Calculated properties

| compound | space group | method | calculated onset above band gap [eV] | onset of direct absorption at 10 per μm [eV] | direct absorption at 589 nm [per μm] | efficiency of an ideal solar cell 0.5 μm thick by direct absorption [%] |
|---|---|---|---|---|---|---|
| Gd2(CN2)NI | Cmmm | r²SCAN shifted to the HSE06 gap | 0.72 | 4.08 | 0.00 | 2.2 |
| Rb3TaF7 | Cm | r²SCAN shifted to the HSE06 gap | 1.08 | 8.57 | 0.026 | 6.4 |